First-principles data

We ran r²SCAN, harmonic, at constant volume on MgZn₂S₃ (No. 36) and found that its harmonic heat capacity at 298 K by r2SCAN is 133.8 J/(mol K).
When Ba₃Be₄Si₄B₄O₂₁ (No. 31) is calculated with r²SCAN, harmonic, at constant volume, the harmonic heat capacity at 298 K by r2SCAN is 526 J/(mol K).
We ran r²SCAN+rVV10, harmonic, at constant volume on Mg₂Ag₃ (No. 139) and found that its harmonic heat capacity at 298 K by r2SCAN is 118.5 J/(mol K).
We ran r²SCAN, harmonic, at constant volume on CaAg₂O₄ (No. 88) and found that its harmonic heat capacity at 298 K by r2SCAN is 137.9 J/(mol K).
We ran r²SCAN, harmonic, at constant volume on TiNi8Ga3 (Immm) and found that its harmonic heat capacity at 298 K by r2SCAN is 277 J/(mol K).
We ran r²SCAN, harmonic, at constant volume on Hf₂Nb₂Fe₄Ge₃Si₄ (No. 139) and found that its harmonic heat capacity at 298 K by r2SCAN is 336 J/(mol K).
When HgGa₄Sb₄Te (No. 160) is calculated with r²SCAN, harmonic, at constant volume, the harmonic heat capacity at 298 K by r2SCAN is 239 J/(mol K).
We ran r²SCAN, harmonic, at constant volume on ordered Hf₀.₅Zr₁.₅C (No. 164) and found that its harmonic heat capacity at 298 K by r2SCAN is 61.8 J/(mol K).
We ran r²SCAN, harmonic, at constant volume on Ba₂SrAu₂Al₂O₅ (No. 24) (element: Au) and found that its harmonic heat capacity at 298 K by r2SCAN is 245 J/(mol K).
We ran r²SCAN, harmonic, at constant volume on LiSbTeO₆ (No. 163) (element: Li) and found that its harmonic heat capacity at 298 K by r2SCAN is 162.9 J/(mol K).
We ran r²SCAN, harmonic, at constant volume on Sr₄La₄Al₆WSiO₂₄ (No. 146) and found that its harmonic heat capacity at 298 K by r2SCAN is 748 J/(mol K).
When ZnBeTe₂ (No. 122) is calculated with r²SCAN+rVV10, harmonic, at constant volume, the harmonic heat capacity at 298 K by r2SCAN is 89.6 J/(mol K).